First-principles data

[r2SCAN meta-GGA] MgAgPdZn (Pmmm): unit cell volume (4 atoms) = 62.40 Å³
[r2SCAN meta-GGA] monoclinic Al6SnO11 (C2/m): conventional cell volume = 1456 Å³, number of formula units Z = 8
[DFT (PBEsol)] VHf7Si8 (Pmmm): conventional cell volume = 263.7 Å³, number of atoms in the cell = 16
[HSE06 hybrid DFT] CsRb2LaI6 (R3): unit-cell volume (hexagonal axes, Z = 3) = 1728 Å³
[DFT (PBE)] hcp Cu: cell volume V (2 atoms) = 23.76 Å³
[DFT-LDA] monoclinic Sn2SSe3 (C2/m): conventional cell volume = 573.6 Å³, number of atoms in the cell = 24
[DFT (PBEsol)] HfZr2Se6 (P-3m1): cell volume V = 203.7 Å³, number of formula units Z = 1, volume per atom = 22.63 Å³
[BEEF-vdW] TiMoN (P4/nmm): cell volume V = 72.04 Å³, number of atoms in the cell = 6, volume per atom = 12.01 Å³
[r2SCAN meta-GGA] monoclinic La3V2O7 (C2/m): conventional cell volume (Z = 4) = 630.2 Å³
[r²SCAN+rVV10] orthorhombic BaSe2S (Cmm2): volume of the conventional unit cell (Z = 4) = 429.0 Å³, volume per atom = 26.81 Å³
[SevenNet-l3i5 (machine-learned potential)] orthorhombic Mn2IrCo2PdAl2 (Imma): volume of the unit cell (Z = 4) = 422.2 Å³
[r²SCAN+rVV10] MoTeSe (Cm): unit cell volume = 279.5 Å³, number of atoms in the cell = 12
[PBE+D3(BJ)] fluorite-type BaF2: cell volume V (Z = 4) = 242.0 Å³
[PET-OMAD-S+D3(BJ) (machine-learned potential)] wurtzite InAs (P63mc): unit cell volume (4 atoms) = 109.5 Å³
[SevenNet-0 (machine-learned potential)] rhombohedral BePdF6 (R-3): unit cell volume (hexagonal axes, Z = 3) = 265.0 Å³
[BEEF-vdW] triclinic RbCdIrI2Br2Cl2 (P1): unit cell volume = 329.0 Å³, number of atoms in the cell = 9, volume per atom = 36.55 Å³
[r²SCAN+rVV10] triclinic SnTa2SeS4 (P-1): volume of the unit cell (Z = 4) = 693.8 Å³
[SevenNet-0 (machine-learned potential)] IrPt4 (I4/m): conventional cell volume (10 atoms) = 155.3 Å³
[r²SCAN-L] orthorhombic Al5Ag (Pmma): cell volume V = 196.4 Å³, number of formula units Z = 2
[DFT (PBEsol)] rhombohedral Ga3AlO6 (R3): unit-cell volume (hexagonal axes) = 282.7 Å³, number of formula units Z = 3
[MACE-MPA-0 (machine-learned potential)] orthorhombic NbTa2MoC4 (Cmm2): cell volume (16 atoms) = 181.6 Å³, volume per atom = 11.35 Å³
[DFT (PBEsol)] rhombohedral Sn3B2S6 (R-3m): volume of the unit cell (hexagonal axes, 33 atoms) = 704.6 Å³
[DFT (PBEsol)] Mn8Co4Si3Ge (P-43m): unit cell volume = 173.1 Å³, number of atoms in the cell = 16
[SCAN+rVV10] trigonal Y2CN2O2 (P-3m1): unit cell volume (7 atoms) = 96.44 Å³
[r2SCAN meta-GGA] rhombohedral CoRu3Sb9Te3 (R3): unit-cell volume (hexagonal axes) = 1193 Å³, number of formula units Z = 3, volume per atom = 24.86 Å³
[HSE06 hybrid DFT] tetragonal LaCoAuGa2 (P4/nmm): volume of the unit cell (10 atoms) = 189.1 Å³
[r2SCAN meta-GGA] Tl2SrO4 (Pnma): unit cell volume = 407.1 Å³, number of formula units Z = 4
[DFT (PBEsol)] rhombohedral HfTi2C2 (R-3m): unit cell volume (hexagonal axes) = 192.4 Å³, number of formula units Z = 3
[r²SCAN+rVV10+SOC] triclinic CuHg2GaSe2S2 (P1): volume of the unit cell (8 atoms) = 184.9 Å³, volume per atom = 23.12 Å³
[r2SCAN meta-GGA] orthorhombic TiTaAl4 (Amm2): cell volume V = 189.4 Å³, number of formula units Z = 2, volume per atom = 15.78 Å³
[r2SCAN meta-GGA] SnTaSe2 (P-6m2): cell volume V = 94.56 Å³, number of atoms in the cell = 4, volume per atom = 23.64 Å³
[r²SCAN+U+rVV10] CoMnO4 (P2/m): cell volume V (6 atoms) = 61.26 Å³